{"compound": "CuCrZrS4", "space_group": "Cm, monoclinic", "method": "r2SCAN", "per-atom electron population of the occupied Cu(3d) states": 9.7, "Cu 3d-band center vs. VBM (occupied states) [eV]": -1.84, "per-atom electron population of the occupied Cr(3d) states": 4.7, "Cr 3d-band center vs. VBM (occupied states) [eV]": -2.48, "per-atom electron population of the occupied Zr(4d) states": 2.6, "per-atom electron population of the occupied S(3p) states": 4.7}
{"compound": "La3Pt8Zn", "space_group": "R3m, rhombohedral", "method": "r2SCAN", "per-atom electron population of the occupied La(5d) states": 2.2, "barycentre of the filled part of the La 5d band referenced to the Fermi energy [eV]": -3.41, "per-atom electron population of the occupied La(4f) states": 0.2, "barycentre of the filled part of the La 4f band referenced to the Fermi energy [eV]": -2.56, "per-atom electron population of the occupied Pt(5d) states": 8.9, "barycentre of the filled part of the Pt 5d band referenced to the Fermi energy [eV]": -3.43}